Ni5Ge (Cmmm) | r2SCAN (remark: metallic, and in good metals electrons carry most of the heat) | bulk over shear modulus: 2.37 | longitudinal sound speed: 5.93 km/s | transverse sound speed: 3.08 km/s | mean sound speed: 3.45 km/s | Debye temperature: 463 K | minimum lattice thermal conductivity: 1.4 W/(m K)